First-principles data

We ran r2SCAN+rVV10 shifted to the HSE06 gap on C10H11NTe (P-1) and found that its lowest photon energy with direct absorption coefficient α_dir ≥ 1 μm⁻¹ is 3.82 eV, its computed E_onset − E_g is 0.04 eV, its lowest photon energy with direct absorption coefficient α_dir ≥ 10 μm⁻¹ is 3.95 eV, its 589 nm absorption coefficient due to k-conserving transitions is 0.00 per μm and its ideal PCE at 0.5 μm absorber thickness (direct transitions only) is 0.2 %.
We ran r2SCAN+U+rVV10 shifted to the HSE06 gap on NiK3Rb3Br8 (R-3m) and found that its lowest photon energy with direct absorption coefficient α_dir ≥ 1 μm⁻¹ is 4.28 eV, its computed E_onset − E_g is 0.32 eV, its lowest photon energy with direct absorption coefficient α_dir ≥ 10 μm⁻¹ is 4.36 eV, its 589 nm absorption coefficient due to k-conserving transitions is 0.00 per μm and its ideal PCE at 0.5 μm absorber thickness (direct transitions only) is 0.0 %.
We ran r2SCAN shifted to the HSE06 gap on barium cyanamide (P3121) and found that its lowest photon energy with direct absorption coefficient α_dir ≥ 1 μm⁻¹ is 4.34 eV, its computed E_onset − E_g is 0.09 eV, its lowest photon energy with direct absorption coefficient α_dir ≥ 10 μm⁻¹ is 4.71 eV, its 589 nm absorption coefficient due to k-conserving transitions is 0.00 per μm and its ideal PCE at 0.5 μm absorber thickness (direct transitions only) is 0.0 %.
We ran r2SCAN shifted to the HSE06 gap on Be2RbP3O10 (C2/c) and found that its lowest photon energy with direct absorption coefficient α_dir ≥ 1 μm⁻¹ is 8.65 eV, its computed E_onset − E_g is 1.05 eV, its lowest photon energy with direct absorption coefficient α_dir ≥ 10 μm⁻¹ is 9.62 eV, its 589 nm absorption coefficient due to k-conserving transitions is 0.00 per μm and its ideal PCE at 0.5 μm absorber thickness (direct transitions only) is 0.0 %.
When barium bismuth niobate (Cmc21) is calculated with r2SCAN shifted to the HSE06 gap, the lowest photon energy with direct absorption coefficient α_dir ≥ 1 μm⁻¹ is 4.49 eV, the computed E_onset − E_g is 0.87 eV, the lowest photon energy with direct absorption coefficient α_dir ≥ 10 μm⁻¹ is 4.87 eV, the 589 nm absorption coefficient due to k-conserving transitions is 0.00 per μm and the ideal PCE at 0.5 μm absorber thickness (direct transitions only) is 0.0 %.
We ran r2SCAN shifted to the HSE06 gap on MoAl6Sr4O16 (I-4m2) and found that its lowest photon energy with direct absorption coefficient α_dir ≥ 1 μm⁻¹ is 5.64 eV, its computed E_onset − E_g is 0.55 eV, its lowest photon energy with direct absorption coefficient α_dir ≥ 10 μm⁻¹ is 6.31 eV, its 589 nm absorption coefficient due to k-conserving transitions is 0.00 per μm and its ideal PCE at 0.5 μm absorber thickness (direct transitions only) is 0.0 %.
When MnB2O4 (P21/c) is calculated with r2SCAN+U shifted to the HSE06 gap, the lowest photon energy with direct absorption coefficient α_dir ≥ 1 μm⁻¹ is 6.28 eV, the computed E_onset − E_g is 0.24 eV, the lowest photon energy with direct absorption coefficient α_dir ≥ 10 μm⁻¹ is 7.26 eV, the 589 nm absorption coefficient due to k-conserving transitions is 0.00 per μm and the ideal PCE at 0.5 μm absorber thickness (direct transitions only) is 0.0 %.
We ran r2SCAN shifted to the HSE06 gap on stishovite (silicon dioxide) and found that its lowest photon energy with direct absorption coefficient α_dir ≥ 1 μm⁻¹ is 8.55 eV, its computed E_onset − E_g is 0.89 eV, its lowest photon energy with direct absorption coefficient α_dir ≥ 10 μm⁻¹ is 9.95 eV, its 589 nm absorption coefficient due to k-conserving transitions is 0.00 per μm and its ideal PCE at 0.5 μm absorber thickness (direct transitions only) is 0.0 %.